Simulation summary

Task: estimate the r2SCAN+U result for MoTaCa$_2$O$_6$ [C2/m].
Answer: hydrostatic pressure coefficient of the energy gap -13.9 meV/GPa, theoretical slope of E$_g$ versus the natural logarithm of volume 2.44 eV, d ln M/d ln V 0.18 and hydrostatic bulk modulus 176 GPa

Task: estimate the r2SCAN+rVV10 result for α-lanthanum sulfide.
Answer: hydrostatic pressure coefficient of the energy gap -30.8 meV/GPa, theoretical slope of E$_g$ versus the natural logarithm of volume 2.36 eV, theoretical V(∂E$_g$^dir/∂V) 2.36 eV and hydrostatic bulk modulus 76.4 GPa

Q: What does DFT-r2SCAN give for Mo$_3$MgS$_4$ [P$\bar{1}$]?
A: The hydrostatic pressure coefficient of the energy gap is -11.6 meV/GPa, the theoretical slope of E$_g$ versus the natural logarithm of volume is 1.06 eV, the theoretical V(∂E$_g$^dir/∂V) is 0.26 eV and the hydrostatic bulk modulus is 91.5 GPa.

Task: estimate the DFT-r2SCAN result for GeSi15 [P1].
Answer: hydrostatic pressure coefficient of the energy gap -17.4 meV/GPa, theoretical slope of E$_g$ versus the natural logarithm of volume 1.66 eV and hydrostatic bulk modulus 95.5 GPa